When amorphous 63.6SnO₂–13.6In₂O₃–13.6SiO₂–9.1WO₃ (mol%) is calculated with r2SCAN+rVV10 (remark: a learned potential made the glass), the high-frequency dielectric constant is 4.03 and the static dielectric constant (electronic + ionic) is 13.8.
We ran r2SCAN+rVV10 on AgCd₂GaTe₄ [I4̄2m, #121] and found that its Ag 4d electron count per atom (filled states) is 9.9, its occupied Ag 4d band center relative to the valence band maximum is -3.66 eV, its Cd 4d electron count per atom (filled states) is 10, its occupied Cd 4d band center relative to the valence band maximum is -8.57 eV, its Ga 4s electron count per atom (filled states) is 1.1 and its occupied Ga 4s band center relative to the valence band maximum is -7.28 eV.
When PbCuOsO5 [C2/c] is calculated with DFT (r2SCAN), the electronic density of states N(EF) with SO coupling is 0.16 per eV per atom.
When K₂MnS₂ [Ibam, #72] is calculated with r2SCAN+SOC, the E_MCA is 0.0040 meV per magnetic atom.